[r2SCAN+rVV10] CuMg2AlSe4 (Pmn21): total magnetic moment per formula unit = 0.00 μB
[r2SCAN+rVV10] Pb3Te2Se (P-3m1): net magnetic moment = 0.00 μB per formula unit
[r2SCAN+U] CsFe2F7 (Amm2): net moment per formula unit = 0.00 μB
[DFT-PBE] 3R delafossite YCuO2: total spin moment = 0.00 μB per formula unit
[r2SCAN-L] Magnéli phase V9O17: total spin moment per formula unit = 11.00 μB
[PBEsol+SOC] Co3Pd (Pm-3m): magnetic moment = 5.56 μB per formula unit
[r2SCAN+U] Fe3V2O8(AsO4) (Cmcm): magnetic moment per formula unit = 0.00 μB
[DFT-PBEsol] Mn3Co4 (I4/mmm) (remark: doubtful; another spin order may be lower): total spin moment = 13.31 μB per formula unit
[LAK] Mn3Rh3Sn2 (P4mm) (remark: another spin order may be lower): magnetic moment = 12.45 μB per formula unit
[mTASK] tetramanganese nitride (Pm-3m): total magnetic moment per formula unit = 12.71 μB
[MGGAC] TaFeAs (P-62m) (remark: another spin order may be lower): total magnetic moment per formula unit = 1.86 μB
[TASK] NiYScSiO6 (R3) (remark: another spin order may be lower): total magnetic moment = 2.0 μB per formula unit
[hybrid DFT (HSE06)] Ce2Cu2O2TeS (Imma) (remark: another spin order may be lower): M_tot = 2.0 μB per formula unit
[DFT-PBEsol] NdNi4Cd (F-43m) (remark: another spin order may be lower): total magnetic moment per formula unit = 2.27 μB
[r2SCAN+rVV10] K2NaAu (Cmcm): total magnetic moment = 0.00 μB per formula unit
[r2SCAN+rVV10] VHf2Se6 (P-31m) (remark: another spin order may be lower): total magnetic moment = 1.15 μB per formula unit